{"compound": "KSnF3", "space_group": "R3c", "method": "PBE0", "unit cell volume (hexagonal axes, 30 atoms) [Å³]": 650.1, "volume per atom [Å³]": 21.67}
{"compound": "YSc₂N₃", "space_group": "#164", "method": "CHGNet 0.3.0 (machine-learned potential)", "volume of the unit cell [Å³]": 75.95, "number of formula units Z": 1}
{"compound": "sulphur (S)", "space_group": "#58", "method": "rev-vdW-DF2", "cell volume [Å³]": 607.2, "number of atoms in the cell": 24}
{"compound": "MgCd3Sn2O8", "space_group": "Pm", "method": "DFT (PBEsol)", "conventional cell volume [Å³]": 170.6, "number of formula units Z": 1, "volume per atom [Å³]": 12.19}
{"compound": "TiVO₄", "space_group": "#44", "method": "vdW-DF", "unit-cell volume (Z = 2) [Å³]": 140.9}
{"compound": "RhCu5", "space_group": "P2/m", "method": "r2SCAN meta-GGA", "unit cell volume (6 atoms) [Å³]": 71.41}
{"compound": "Ba₂AgAuIn", "space_group": "#44", "method": "vdW-DF2", "remark": "doubtful: it relaxed to a cell whose proportions differ from the given one's by over 8%", "unit-cell volume [Å³]": 357.9, "number of formula units Z": 2, "volume per atom [Å³]": 35.79}
{"compound": "Cu₂RhTi₃", "space_group": "#123", "method": "r2SCAN meta-GGA", "volume of the conventional unit cell (Z = 1) [Å³]": 86.98, "volume per atom [Å³]": 14.50}
{"compound": "Ba₄Al₆O₁₃", "space_group": "#186", "method": "r2SCAN meta-GGA", "conventional cell volume [Å³]": 805.9, "number of formula units Z": 2}
{"compound": "AlPuF₆", "space_group": "#225", "method": "r2SCAN meta-GGA", "unit cell volume [Å³]": 551.0, "number of atoms in the cell": 32}
{"compound": "SnSeS", "space_group": "P4/mbm", "method": "DFT (PBEsol)", "unit cell volume [Å³]": 279.2, "number of formula units Z": 4}
{"compound": "Pd5Ga", "space_group": "Cmmm", "method": "r2SCAN meta-GGA", "unit-cell volume [Å³]": 176.5, "number of formula units Z": 2}
{"compound": "bct C", "space_group": "I4/mmm", "method": "DFT (PBE)", "conventional cell volume (8 atoms) [Å³]": 49.07, "volume per atom [Å³]": 6.134}
{"compound": "Fe2CoNi2", "space_group": "I4mm", "method": "PET-OMat-S (machine-learned potential)", "unit cell volume (Z = 2) [Å³]": 111.5}
{"compound": "α-lead monoxide", "space_group": "#129", "method": "rev-vdW-DF2", "unit cell volume [Å³]": 81.95, "number of formula units Z": 2}
{"compound": "NiCdBi₈", "space_group": "#21", "method": "DFT (PBEsol)", "unit cell volume [Å³]": 570.5, "number of formula units Z": 2, "volume per atom [Å³]": 28.53}
{"compound": "Ir₄Al₅", "space_group": "#2", "method": "MACE-MPA-0 (machine-learned potential)", "volume of the unit cell [Å³]": 128.1, "number of atoms in the cell": 9}
{"compound": "alpha-Ti", "space_group": "P63/mmc", "method": "MEAM (force field)", "volume of the conventional unit cell (2 atoms) [Å³]": 34.70}
{"compound": "CdCl2-type CoCl2", "space_group": "R-3m", "method": "r²SCAN+rVV10", "unit-cell volume (hexagonal axes, Z = 3) [Å³]": 184.6}
{"compound": "RbInSe2", "space_group": "I4/mcm", "method": "DFT (PBE)", "unit-cell volume [Å³]": 517.4, "number of atoms in the cell": 16}
{"compound": "NiPd₂F₆", "space_group": "#14", "method": "r²SCAN+U", "volume of the unit cell (36 atoms) [Å³]": 423.4}
{"compound": "Na₂TlAsCl₆", "space_group": "#146", "method": "r²SCAN+rVV10", "cell volume V (hexagonal axes) [Å³]": 794.4, "number of formula units Z": 3, "volume per atom [Å³]": 26.48}
{"compound": "Cd₂Hg₂S₃Se", "space_group": "#156", "method": "Stillinger-Weber (force field)", "conventional cell volume [Å³]": 205.4, "number of formula units Z": 1}
{"compound": "spinel FeGa₂O₄", "method": "r²SCAN+rVV10", "volume of the unit cell (56 atoms) [Å³]": 584.1}